compound	symmetry	theory	result
ZrPSe	Immm	optPBE-vdW	volume of the unit cell (12 atoms) 236.6 Å³
Y2S2Te	Immm	DFT-r2SCAN	volume of the unit cell (10 atoms) 302.7 Å³
MgSnO2	P4mm	PBEsol+D3	volume of the unit cell (4 atoms) 66.22 Å³
CsIF6 (cesium hexafluoroiodate(V))	R-3, No. 148	DFT-r2SCAN	volume of the unit cell (hexagonal axes, Z = 3) 454.3 Å³
PbSnSTe	Pmm2, No. 25	DFT-PBEsol	volume of the unit cell (4 atoms) 116.6 Å³; volume per atom 29.15 Å³
TiHfCN	P4/mmm, No. 123	DFT-PBEsol	volume of the unit cell 42.98 Å³; number of formula units Z 1; volume per atom 10.75 Å³
AlB2-type scandium diboride	-	DFT-PBEsol	volume of the unit cell 29.57 Å³; number of atoms in the cell 3
Cd2ZnSe3	I-4m2, No. 119	Stillinger-Weber (force field)	volume of the unit cell 311.2 Å³; number of formula units Z 2
YRuGa	P-6m2	BEEF-vdW	volume of the unit cell 59.45 Å³; number of atoms in the cell 3
spinel cobalt(II) chromite	Fd-3m, No. 227	DFT-r2SCAN	volume of the unit cell (56 atoms) 574.6 Å³
LaMg2Ag4	I4/mmm, No. 139	HSE12s	volume of the unit cell 299.9 Å³; number of atoms in the cell 14
Sr2CdSe3	Immm, No. 71	DFT-r2SCAN	volume of the unit cell (12 atoms) 338.9 Å³
ZnTe (zinc telluride)	-	CHGNet 0.3.0+D3(BJ) (machine-learned potential)	volume of the unit cell 226.1 Å³; number of formula units Z 4
ZrTiCoIn	P4mm, No. 99	DFT (LDA)	volume of the unit cell (Z = 1) 65.91 Å³
InGa2AsP2	C2, No. 5	r²SCAN+rVV10	volume of the unit cell 541.4 Å³; number of formula units Z 4
Cu2TiO3(SeO3)	P-1, No. 2	r²SCAN+rVV10	volume of the unit cell 234.6 Å³; number of formula units Z 2